When Pb4S3Se [R-3m] is calculated with PET-OMAD-S (machine-learned potential), the volume of the conventional unit cell (hexagonal axes) is 633.2 Å³ and the number of formula units Z is 3.
When SrSnP [P21/m] is calculated with MACE-MPA-0 (machine-learned potential), the volume of the conventional unit cell is 170.8 Å³ and the number of atoms in the cell is 6.
We ran r2SCAN+rVV10 on the chromium niobium selenide Cr3Nb5Se20 [Pm] and found that its volume of the conventional unit cell (Z = 1) is 616.0 Å³.
When intermetallic LiPd2In [Fm-3m] is calculated with WC, the volume of the conventional unit cell is 245.4 Å³, the number of atoms in the cell is 16 and the volume per atom is 15.34 Å³.